DFT results

With HSE06 hybrid DFT, we obtain for SrNb$_2$Se$_6$ (P$\bar{3}$1m) a conventional cell volume of 255.3 Å³, a number of formula units Z of 1 and a volume per atom of 28.36 Å³.

With r2SCAN meta-GGA, we obtain for Pd$_5$Tl$_2$Bi (P4/mmm) a conventional cell volume (Z = 1) of 145.9 Å³.

With GGA-PBE, we obtain for Mg$_{14}$GaSb (P$\bar{6}$m2) a volume of the unit cell of 359.4 Å³ and a number of formula units Z of 1.

Calculations on Au8In2SnPbSb4 (Cmmm) with r2SCAN+SOC yield a unit cell volume of 741.3 Å³, a number of formula units Z of 2 and a volume per atom of 23.17 Å³.

Calculations on Na3AlF6 (P21/c) with OFR2 yield a unit cell volume (Z = 2) of 230.2 Å³.

With r2SCAN+U+rVV10, we obtain for Na$_2$Mg$_3$Fe$_5$O$_{10}$ (P$\bar{1}$) a unit cell volume (Z = 2) of 398.4 Å³ and a volume per atom of 9.960 Å³.

With r2SCAN+rVV10, we obtain for stannite Cu$_2$CdGeTe$_4$ a unit cell volume (16 atoms) of 450.7 Å³ and a volume per atom of 28.17 Å³.

With optB88-vdW, we obtain for Pb$_2$HfTiS$_6$ (Amm2) a conventional cell volume of 488.4 Å³ and a number of atoms in the cell of 20.

Calculations on ordered RbCl$_{0.5}$Br$_{0.5}$ (P4/mmm) with GGA-PBEsol yield a unit-cell volume of 150.9 Å³, a number of atoms in the cell of 4 and a volume per atom of 37.72 Å³.

With DFT-LDA, we obtain for Sn$_2$CO$_6$ (C222) a unit cell volume of 279.2 Å³ and a number of atoms in the cell of 18.

With r2SCAN meta-GGA, we obtain for CdZn$_2$Te$_3$ (Imm2) a cell volume V of 367.2 Å³ and a number of atoms in the cell of 12.

With SevenNet-l3i5 (machine-learned potential), we obtain for LaOH (F$\bar{4}$3m) a volume of the conventional unit cell of 184.0 Å³ and a number of atoms in the cell of 12.